Simulation summary

With r²SCAN, we obtain for Pd₅Cu₂Au in I4/mmm, tetragonal a plasma frequency of 5.59 eV, a rms Fermi velocity of 4.63 ×10⁵ m/s, a resistivity times mean free path of 8.36 ×10⁻¹⁶ Ω m², a lowest plasma frequency of 5.39 eV, a highest plasma frequency of 5.68 eV and a resistivity times mean free path along best axis of 8.13 ×10⁻¹⁶ Ω m².
With r²SCAN, we obtain for NiPd₄Se₈ in R3̄m, rhombohedral a mean Bader charge (Ni) of 0.59 e, a mean Bader charge (Pd) of 0.33 e and a mean Bader charge (Se) of -0.24 e.
Calculations on Cu_{Pt} (site 3 of 4) in Ti₂Pt₉Pd in P4/mmm, tetragonal (1 out of 18) with LDA yield a density of states within about 0.4 eV of the Fermi level of 0.721 states/eV per atom.
Calculations on neutral V_{O} (4-fold site) in KLa₂TaO₆ in R3, rhombohedral (30 atoms/cell) with r²SCAN yield a calculated widest gap near the Fermi level of 3.101 eV and a calculated gap between filled and empty levels of 0.789 eV.